Calculated properties

* SrCuO2 (Cmcm, #63), +2% uniaxial strain parallel to [010]: DFT (r2SCAN) maximum distance from O to its first-shell neighbors 1.962 angstrom, ⟨ε⊥⟩ -0.730 %